* Ga3Ca2Si3O12F (space group P2_1/m): an optimally tuned hybrid (PBE-based) optimally tuned short-range exact-exchange fraction 35.7 %, spread Ω of the Wannier function used in the optimal tuning 0.93 Å²
* Zn4O3Se (space group I-42m), lattice parameters set to Zn4O3S values: HSE06 hybrid DFT calculated band gap E_g 1.9 eV
* Al8La3Ca (space group R3m): r2SCAN meta-GGA resistivity × MFP, worst axis 21.9 ×10⁻¹⁶ Ω m²
* Zn2MgLa (space group P6_3/mmc): r2SCAN meta-GGA mean atomic volume 22 Å3/atom